NaRhS2 (P-3m1), +1% uniaxial strain along [11-20]; SevenNet-0 (machine-learned potential); atomic volume: 18.5 Å³ per atom
trigonal RbCdRhCl₆ (P312, #149); r2SCAN+rVV10; atomic volume: 28.8 Å³ per atom
tetragonal Lu₂RuAgC (P4/mmm, #123); SevenNet-0 (machine-learned potential); atomic volume: 18.3 Å³ per atom
monoclinic Ti₂PtSe₆ (C2/m, #12); rVV10; atomic volume: 23.2 Å³ per atom
MnO(SO4) (C2/c); r2SCAN+U; atomic volume: 11.1 Å³ per atom
trigonal Ti₂SiMoC₄ (P3m1, #156), (0001) biaxial strain, ε = -2%; MACE-MPA-0 (machine-learned potential); atomic volume: 12.1 Å³ per atom
monoclinic C₂₄H₁₀Cl₄N₂ (C2/c, #15); r2SCAN+rVV10; atomic volume: 11.6 Å³ per atom
Na3NpSn2Se6 (C2/m); r2SCAN+rVV10; atomic volume: 25.7 Å³ per atom